Computed values

We ran r²SCAN on YNiZn2 (Cmcm, orthorhombic) and found that its distance between the nearest nickel and zinc atoms is 2.40 angstrom and its distance between the nearest yttrium and nickel atoms is 2.94 angstrom.
We ran r²SCAN on SrPt3Cu2 (P6/mmm, hexagonal) and found that its distance between the nearest platinum and copper atoms is 2.58 angstrom and its distance between the nearest strontium and copper atoms is 3.13 angstrom.
When Rb3Pa2NpTe6 (C2/m, monoclinic) is calculated with r2SCAN+rVV10, the distance between the nearest protactinium and tellurium atoms is 3.14 angstrom, the distance between the nearest neptunium and tellurium atoms is 3.17 angstrom and the distance between the nearest rubidium and tellurium atoms is 3.59 angstrom.
We ran r²SCAN on ordered Ba0.25Sr0.75Mg (P4/mmm, tetragonal) and found that its distance between the nearest strontium and magnesium atoms is 3.62 angstrom and its distance between the nearest barium and magnesium atoms is 3.79 angstrom.
We ran r²SCAN on FeAlAm3S7 (P63, hexagonal) and found that its distance between the nearest aluminum and sulfur atoms is 2.23 angstrom, its distance between the nearest iron and sulfur atoms is 2.43 angstrom and its distance between the nearest americium and sulfur atoms is 2.82 angstrom.
When Mn4Si7 (P-4c2, tetragonal) is calculated with r²SCAN, the distance between the nearest manganese and silicon atoms is 2.27 angstrom.
We ran r²SCAN on Zr4MnNiP2 (Pm) and found that its distance between the nearest nickel and phosphorus atoms is 2.30 angstrom, its distance between the nearest manganese and phosphorus atoms is 2.38 angstrom, its distance between the nearest zirconium and nickel atoms is 2.70 angstrom and its distance between the nearest zirconium and phosphorus atoms is 2.71 angstrom.
We ran r²SCAN on Sc5CoPt4 (P4/mmm) and found that its distance between the nearest scandium and cobalt atoms is 2.78 angstrom and its distance between the nearest scandium and platinum atoms is 2.82 angstrom.
When TiNbWZn (P4mm, tetragonal) is calculated with r²SCAN, the distance between the nearest niobium and tungsten atoms is 2.74 angstrom and the distance between the nearest titanium and zinc atoms is 2.74 angstrom.
We ran r²SCAN on GdRu2Al10 (Cmcm) and found that its distance between the nearest ruthenium and aluminum atoms is 2.56 angstrom, its nearest-neighbour spacing d(Al–Al) is 2.62 angstrom and its distance between the nearest gadolinium and aluminum atoms is 3.14 angstrom.
We ran r²SCAN on KNdPdO3 (C2/m, monoclinic) and found that its distance between the nearest palladium and oxygen atoms is 1.99 angstrom, its distance between the nearest neodymium and oxygen atoms is 2.35 angstrom and its distance between the nearest potassium and oxygen atoms is 2.66 angstrom.
We ran r²SCAN on CaAu2Al4Si (P4/nmm, tetragonal) and found that its distance between the nearest gold and silicon atoms is 2.45 angstrom, its distance between the nearest gold and aluminum atoms is 2.57 angstrom and its distance between the nearest calcium and gold atoms is 3.23 angstrom.
When TbPdGe2 (Immm, orthorhombic) is calculated with r²SCAN, the nearest-neighbour spacing d(Ge–Ge) is 2.42 angstrom, the distance between the nearest palladium and germanium atoms is 2.47 angstrom, the distance between the nearest terbium and germanium atoms is 3.00 angstrom and the distance between the nearest terbium and palladium atoms is 3.19 angstrom.
We ran r²SCAN on Mg6Zn2Al (Immm) and found that its nearest-neighbour spacing d(Zn–Zn) is 2.48 angstrom, its distance between the nearest magnesium and zinc atoms is 2.69 angstrom, its distance between the nearest zinc and aluminum atoms is 2.83 angstrom and its distance between the nearest magnesium and aluminum atoms is 2.91 angstrom.
When Ba3Ca12Mg (P4/mmm, tetragonal) is calculated with r²SCAN, the nearest-neighbour spacing d(Ca–Ca) is 3.61 angstrom, the distance between the nearest calcium and magnesium atoms is 3.61 angstrom and the distance between the nearest barium and calcium atoms is 3.99 angstrom.
When AgNi3O2F6 (P-3m1, trigonal) is calculated with r2SCAN+U, the distance between the nearest nickel and oxygen atoms is 1.87 angstrom, the distance between the nearest nickel and fluorine atoms is 1.97 angstrom and the distance between the nearest silver and fluorine atoms is 2.28 angstrom.
When Ti4Ta2C3As3 (C2/c) is calculated with r²SCAN, the distance between the nearest tantalum and carbon atoms is 2.18 angstrom, the distance between the nearest titanium and carbon atoms is 2.18 angstrom and the distance between the nearest titanium and arsenic atoms is 2.59 angstrom.
When CuSO4·H2O (P-1, triclinic) is calculated with r2SCAN+U, the distance between the nearest hydrogen and oxygen atoms is 0.98 angstrom, the distance between the nearest sulfur and oxygen atoms is 1.45 angstrom and the distance between the nearest copper and oxygen atoms is 1.95 angstrom.
We ran r²SCAN on Hf2TiPd4Sb4 (Pm, monoclinic) and found that its distance between the nearest palladium and antimony atoms is 2.61 angstrom, its distance between the nearest titanium and antimony atoms is 2.72 angstrom and its distance between the nearest hafnium and palladium atoms is 2.92 angstrom.
We ran r2SCAN+rVV10 on NaAc2US6 (R3, rhombohedral) and found that its distance between the nearest uranium and sulfur atoms is 2.60 angstrom, its distance between the nearest sodium and sulfur atoms is 2.73 angstrom and its distance between the nearest actinium and sulfur atoms is 2.95 angstrom.
When C16H12CdCl2N4O2 (C2/c, monoclinic) is calculated with r2SCAN+rVV10, the distance between the nearest nitrogen and hydrogen atoms is 1.04 angstrom, the distance between the nearest carbon and hydrogen atoms is 1.08 angstrom, the distance between the nearest carbon and oxygen atoms is 1.24 angstrom, the distance between the nearest carbon and nitrogen atoms is 1.30 angstrom, the nearest-neighbour spacing d(C–C) is 1.38 angstrom and the distance between the nearest cadmium and nitrogen atoms is 2.43 angstrom.
We ran r²SCAN on Rb5KF6 (C2/m, monoclinic) and found that its distance between the nearest potassium and fluorine atoms is 2.72 angstrom and its distance between the nearest rubidium and fluorine atoms is 2.78 angstrom.
We ran r2SCAN+rVV10 on PtBr4 (P2/c, monoclinic) and found that its distance between the nearest platinum and bromine atoms is 2.45 angstrom.
We ran r²SCAN on Li2ZrSe2S (Immm) and found that its distance between the nearest lithium and sulfur atoms is 2.57 angstrom, its distance between the nearest zirconium and sulfur atoms is 2.60 angstrom and its distance between the nearest lithium and selenium atoms is 2.61 angstrom.